First-principles data

With DFT-r2SCAN, we obtain for orthorhombic Zr4BS3 (space group #65) an electric field gradient Vzz at B of 0.21 ×10²¹ V/m², a quadrupole asymmetry parameter for boron of 0.79, a magnitude of the B quadrupole coupling constant of 0.204 MHz and a highest ν_NQR(B) of 0.112 MHz.
Calculations on monoclinic Al5GaMn4 (space group #12) with DFT-r2SCAN yield a magnetic moment on the gallium atom of -0.09 μB.
With mBEEF, we obtain for Ca2PdNi3As4 (space group P-4m2) a density of electronic states g(E) within roughly 0.4 eV on either side of the Fermi level of 0.536 states/eV per atom.
With DFT-r2SCAN, we obtain for tetragonal BeB2CN4 (space group #121) a mass per unit volume of 3.43 g cm⁻³, an energy relative to competing phases of 98 meV/atom and an energy of cohesion of 6.26 eV per atom.
With DFT-HSE06, we obtain for triclinic IrCo2Br8 (space group #2) a calculated Eg of 0.63 eV.
With DFT-r2SCAN, we obtain for tetragonal SnHg2SiP4 (space group #82) a closest Si–P contact distance of 2.26 angstrom, a closest Sn–P contact distance of 2.52 angstrom and a closest Hg–P contact distance of 2.55 angstrom.
Calculations on cubic GaCoIr2 (space group #225) with DFT-r2SCAN yield a formation energy of -0.19 eV per atom.
With DFT-r2SCAN, we obtain for Ba5Ga2As (space group I4/mcm) a shear modulus of elasticity of 13.1 GPa, a modulus of elasticity in tension of 33.3 GPa, a ν of 0.27, a mass per unit volume of 4.88 g cm⁻³, a bulk modulus B of 24.0 GPa and an elastic anisotropy (universal index) of 0.32.
Calculations on Sc on Hf's site next to interstitial H in HfO2 (space group Pca21) with DFT-HSE06 yield a complex binding energy ((Sc_Hf-H_i)[+] formed from Sc_Hf[0] + H_i[+], energy released on pairing) of 0.27 eV, a complex binding energy ((Sc_Hf-H_i)[0] formed from Sc_Hf[-] + H_i[+], energy released on pairing) of 0.44 eV and a complex binding energy ((Sc_Hf-H_i)[2-] formed from Sc_Hf[-] + H_i[-], energy released on pairing) of -0.02 eV.
Calculations on rhombohedral OsPbTl2O6 (space group #148) with DFT-HSE06 yield a calculated smallest direct gap of 0.86 eV, a calculated band-gap energy (incl. SOC) of 0.41 eV and a calculated minimum vertical band gap in the presence of SOC of 0.77 eV.
With DFT-r2SCAN, we obtain for the (110) face of tetragonal Cu5YLa4 (space group #123) (5.0 Å film) a work function of 2.73 eV.
With DFT-r2SCAN, we obtain for Sc2TeO6 (space group P42/mnm) a hole effective mass mh* in the (001) plane of 1.9 mₑ and a c-axis hole effective mass of 2.1 mₑ.
Calculations on tetragonal Cu3Pd4Ta (space group #139) with DFT-r2SCAN yield a real dielectric function ε1(633 nm) of 5.8 and an ε″(633 nm) of 37.
With vdW-DF-C09, we obtain for rhombohedral LaFBrI (space group #160) a harmonic mean of the directional hole effective masses of 0.812 mₑ, an arithmetic mean of the Voigt and Reuss shear moduli of 15.51 GPa, a VRH Young's modulus of 40.13 GPa, a second-order elastic constant C11 of 94.13 GPa and a second-order elastic constant C12 of 39.35 GPa.
With DFT-r2SCAN, we obtain for tetragonal Ag2Gd (space group #139) a CIELAB lightness L* of 78, an a* coordinate in CIELAB color space of -2, a b* of 2 and a CIELAB chroma C* of 3.
Calculations on Nb5Al2C3 (space group R-3m) with DFT-r2SCAN yield a superconducting pairing gap of 0.027 meV, a λL of 69 nm, a superconducting coherence length of 2500 nm, an electronic specific heat coefficient γ including electron-phonon enhancement of 9.4 mJ/(K² mol of formula units), a N(EF) for both spins of 0.29 per eV per atom and a ħΩ_p of 3.3 eV.
With r2SCAN+rVV10, we obtain for triclinic VYSe4 (space group #2) an energy above hull (E_hull) of 119 meV/atom, an energy of cohesion of 4.59 eV per atom and a mass per unit volume of 4.58 g cm⁻³.
Calculations on beta-molybdenum disilicide (space group #180) with HSE06 + spin-orbit coupling yield an undoped thermopower S at 300 K with relaxation time inversely proportional to the DOS of -132 μV/K, an undoped thermopower S at 600 K with relaxation time inversely proportional to the DOS of -48 μV/K and an undoped thermopower S at 900 K with relaxation time inversely proportional to the DOS of 13 μV/K.
With DFT-r2SCAN, we obtain for orthorhombic SnRh8Sb2 (space group #71) a DOS at the Fermi level (SOC included) of 0.55 per eV per atom.
With DFT-HSE06, we obtain for tetragonal InPd4La2As3 (space group #115) a calculated band-gap energy (incl. SOC) of 0.00 eV.
Calculations on monoclinic ScY2La3Te6 (space group #12) with r2SCAN+rVV10 yield an elastic modulus c44 of 69.6 GPa, an elastic modulus c55 of 19.4 GPa, an elastic modulus c66 of 14.8 GPa, an elastic modulus c15 of 25.9 GPa, an elastic modulus c25 of -15.6 GPa and an elastic modulus c35 of -12.1 GPa.
With r2SCAN+rVV10, we obtain for triclinic C12H30N4O4 (space group #2) an elastic modulus c24 of 12.6 GPa, an elastic modulus c25 of -7.8 GPa, an elastic modulus c26 of -10.2 GPa, an elastic modulus c34 of 2.9 GPa, an elastic modulus c35 of -0.6 GPa and an elastic modulus c36 of -3.1 GPa.
Calculations on SrZnF5 (space group C2/c) with DFT-r2SCAN yield a c-axis hole effective mass of 1.6 mₑ.
Calculations on orthorhombic BiIn5La6 (space group #71) with DFT-r2SCAN yield an occupation n_5p per In atom of 2.0, a centre of gravity of the occupied In 5p states with respect to the Fermi energy of -1.52 eV, an occupation n_6s per Bi atom of 1.6, a centre of gravity of the occupied Bi 6s states with respect to the Fermi energy of -11.04 eV, an occupation n_6p per Bi atom of 3.4 and a centre of gravity of the occupied Bi 6p states with respect to the Fermi energy of -2.59 eV.
With DFT-r2SCAN, we obtain for Y2AgAl (space group Fm-3m) a formation energy of -0.39 eV per atom.
Calculations on rhombohedral GaCuPdLa (space group #160) with DFT-r2SCAN yield a density of electronic states g(E) within roughly 0.2 eV on either side of the Fermi level of 0.631 states/eV per atom, an average vF of 4.573 10⁵ m/s, an unscreened plasma energy averaged over polarisation directions of 4.916 eV, a Drude ħω_p (ab-plane component) of 5.691 eV, a free-carrier plasma energy in the c direction of 2.781 eV and a product of resistivity and electron mean free path, averaged over directions of 12.94 10⁻¹⁶ Ω m².
With DFT-r2SCAN, we obtain for MgZrAgIn (space group Pmmm) an absorptive part of the interband relative permittivity at 0.5 eV of 44, an absorptive part of the interband relative permittivity at 0.75 eV of 29, an absorptive part of the interband relative permittivity at 1 eV of 21, an absorptive part of the interband relative permittivity at 1.25 eV of 18, an absorptive part of the interband relative permittivity at 1.5 eV of 14 and an absorptive part of the interband relative permittivity at 2 eV of 11.
With DFT-r2SCAN, we obtain for tetragonal BeGeP2 (space group #122) a volume of 17.5 A^3/atom.
Calculations on triclinic C14H28CoN2O16P4 (space group #2) with r2SCAN+rVV10 yield an elastic modulus c45 of -0.4 GPa, an elastic modulus c46 of 0.3 GPa and an elastic modulus c56 of -1.0 GPa.
With r2SCAN and r2SCAN+rVV10, we obtain for BaAg2SiSe3S (space group Cm) a largest purely electronic Pockels coefficient rel of 1.36 pm/V.
Calculations on trigonal RuNaKBr6 (space group #149) with r2SCAN+rVV10 yield a magnetization M of 0.00 μB/atom.
Calculations on electrons in SrCaHf2O6 (space group Imm2) with HSE06 + spin-orbit coupling yield a thermoelectric power at 600 K and a carrier density of 1e+18 cm⁻³ of -545 μV/K, a thermoelectric power at 600 K and a carrier density of 1e+19 cm⁻³ of -348 μV/K, a thermoelectric power at 600 K and a carrier density of 1e+20 cm⁻³ of -166 μV/K and a thermoelectric power at 600 K and a carrier density of 1e+21 cm⁻³ of -64 μV/K.